First-principles data

Crystal, Symmetry, expt., Functional, Calculated band gap [eV]
TeSe, "P3_221, trigonal", "Se0.5Te0.5 (alloy, P3121): optical gap = 0.75 eV (approximate, nominal composition, optical absorption)", HSE06+D3, 0.83
Tl3Ca2SbO6, C2/m, -, DFT-HSE06, 1.81